Calculated properties

* ZnNiTi₄ (P4/mmm, No. 123): r2SCAN Drude plasma frequency 3.3 eV, r.m.s. band velocity at the Fermi level 0.31 ×10⁶ m/s, DOS at EF summed over both spin channels 0.68 per eV per atom, electron–phonon coupling constant λ 0.44, electron–phonon transport coupling constant λtr 0.46, phonon energy ħω where cumulative λtr(ω) reaches λtr/2 15 meV
* AgCu₃ (P4/nmm, No. 129): r2SCAN Drude plasma frequency 8.6 eV, r.m.s. band velocity at the Fermi level 1.15 ×10⁶ m/s, logarithmic average phonon frequency ω_log 14 meV, λ-weighted rms phonon frequency √⟨ω²⟩ 17 meV, λ⟨ω²⟩ 47 meV², energy below which phonons contribute 50% of the EPC constant λ 15 meV
* Nb₃B₄ (Immm, No. 71): r2SCAN plasma frequency along the a axis 6.3 eV, b-axis plasma energy 5.7 eV, plasma energy along the c axis 5.5 eV
* SnAuNb₂ (I4/mmm, No. 139): r2SCAN Drude plasma frequency 4.6 eV, r.m.s. band velocity at the Fermi level 0.71 ×10⁶ m/s, DOS at EF summed over both spin channels 0.30 per eV per atom, electron–phonon coupling constant λ 0.23, electron–phonon transport coupling constant λtr 0.24, phonon energy ħω where cumulative λtr(ω) reaches λtr/2 16 meV
* AuCu3-type In₃Sc: r2SCAN Drude plasma frequency 6.3 eV, r.m.s. band velocity at the Fermi level 0.79 ×10⁶ m/s, DOS at EF summed over both spin channels 0.55 per eV per atom, electron–phonon coupling constant λ 0.56, electron–phonon transport coupling constant λtr 0.55, phonon energy ħω where cumulative λtr(ω) reaches λtr/2 13 meV
* AuPt₂Mg₃ (P4/mmm, No. 123): PBEsol + spin-orbit coupling Drude plasma frequency 6.2 eV, r.m.s. band velocity at the Fermi level 0.98 ×10⁶ m/s, logarithmic average phonon frequency ω_log 10 meV, λ-weighted rms phonon frequency √⟨ω²⟩ 16 meV, λ⟨ω²⟩ 54 meV², energy below which phonons contribute 50% of the EPC constant λ 8.5 meV
* Ni₂SmAs₂ (P4/nmm, No. 129): r2SCAN Drude plasma frequency 4.0 eV, r.m.s. band velocity at the Fermi level 0.55 ×10⁶ m/s, logarithmic average phonon frequency ω_log 11 meV, λ-weighted rms phonon frequency √⟨ω²⟩ 14 meV, λ⟨ω²⟩ 93 meV², energy below which phonons contribute 50% of the EPC constant λ 9.6 meV
* Sc₈CN₃ (R-3m, No. 166): r2SCAN plasma frequency along the a axis 3.9 eV, plasma energy along the c axis 1.8 eV
* Al₂Nb₅C₃ (R-3m, No. 166): r2SCAN plasma frequency along the a axis 4.0 eV, plasma energy along the c axis 1.2 eV
* Sc₈As₄S₃ (C2/m, No. 12): r2SCAN Drude plasma frequency 2.9 eV, r.m.s. band velocity at the Fermi level 0.37 ×10⁶ m/s, logarithmic average phonon frequency ω_log 22 meV, λ-weighted rms phonon frequency √⟨ω²⟩ 25 meV, λ⟨ω²⟩ 190 meV², energy below which phonons contribute 50% of the EPC constant λ 22 meV
* NbTi₄C₄ (I4/m, No. 87): r2SCAN plasma frequency along the a axis 3.9 eV, plasma energy along the c axis 3.2 eV
* FeB-type titanium monosilicide: r2SCAN Drude plasma frequency 2.5 eV, r.m.s. band velocity at the Fermi level 0.38 ×10⁶ m/s, logarithmic average phonon frequency ω_log 30 meV, λ-weighted rms phonon frequency √⟨ω²⟩ 34 meV, λ⟨ω²⟩ 140 meV², energy below which phonons contribute 50% of the EPC constant λ 29 meV